Calculations on YCdIO6 [P-31c] with DFT-r2SCAN yield a nearest neighbours (I–O) of 1.89 Å, a nearest neighbours (Y–O) of 2.26 Å and a nearest neighbours (Cd–O) of 2.36 Å.

With r²SCAN+rVV10, we obtain for C6H6O3 [P-1] a nearest neighbours (H–O) of 0.99 Å, a nearest neighbours (C–H) of 1.08 Å and a nearest neighbours (C–O) of 1.25 Å.

Calculations on K6Ti2OS6 [P2_1/c] with r²SCAN+rVV10 yield a nearest neighbours (Ti–O) of 1.84 Å, a nearest neighbours (Ti–S) of 2.23 Å, a nearest neighbours (K–O) of 2.83 Å and a nearest neighbours (K–S) of 3.05 Å.

Calculations on Li4Fe3Nb2V3O16 [P1] with r²SCAN+U yield a nearest neighbours (Li–O) of 1.80 Å, a nearest neighbours (Nb–O) of 1.91 Å, a nearest neighbours (V–O) of 1.93 Å and a nearest neighbours (Fe–O) of 1.95 Å.

Calculations on BaMgInGe2 [I-4m2] with DFT-r2SCAN yield a nearest neighbours (Ge–Ge) of 2.82 Å, a nearest neighbours (In–Ge) of 2.83 Å, a nearest neighbours (Mg–Ge) of 2.83 Å and a nearest neighbours (Ba–Ge) of 3.51 Å.

With r²SCAN+rVV10, we obtain for PtTe2Br [C2/m] a nearest neighbours (Pt–Br) of 2.57 Å and a nearest neighbours (Pt–Te) of 2.63 Å.

With DFT-r2SCAN, we obtain for TaCo2Cu [I4/mmm] a nearest neighbours (Co–Cu) of 2.54 Å and a nearest neighbours (Ta–Co) of 2.54 Å.

Calculations on BaZrPt [P4/nmm] with DFT-r2SCAN yield a nearest neighbours (Zr–Pt) of 2.70 Å and a nearest neighbours (Ba–Pt) of 3.42 Å.

With DFT-r2SCAN, we obtain for TiPt3 [P63/mmc] a nearest neighbours (Ti–Pt) of 2.76 Å.

Calculations on C11H12N2O2 [P2_1] with r²SCAN+rVV10 yield a nearest neighbours (H–N) of 1.02 Å, a nearest neighbours (C–H) of 1.08 Å, a nearest neighbours (C–O) of 1.23 Å and a nearest neighbours (C–C) of 1.39 Å.

Calculations on C18H14F2N2Si [P-1] with r²SCAN+rVV10 yield a nearest neighbours (H–C) of 1.08 Å, a nearest neighbours (N–N) of 1.26 Å, a nearest neighbours (C–C) of 1.38 Å and a nearest neighbours (Si–F) of 1.61 Å.

With DFT-r2SCAN, we obtain for ZrTi2Fe4As4 [Pm] a nearest neighbours (Fe–As) of 2.41 Å, a nearest neighbours (Ti–As) of 2.53 Å and a nearest neighbours (Zr–As) of 2.70 Å.